Simulation summary

We ran r2SCAN on La₄Si₃ in I-43d and found that its cell volume is 815.4 Å³, its number of formula units Z is 4 and its volume per atom is 29.12 Å³. When Ge₇Sn in P3m1 is calculated with PBEsol, the cell volume is 194.5 Å³, the number of formula units Z is 1 and the volume per atom is 24.31 Å³. When rock-salt RbI in Fm-3m is calculated with r²SCAN+rVV10, the cell volume (8 atoms) is 389.5 Å³ and the volume per atom is 48.69 Å³. We ran PBE on CsLiNb₂Se₆ in R32 and found that its cell volume (hexagonal axes) is 761.6 Å³ and its number of formula units Z is 3.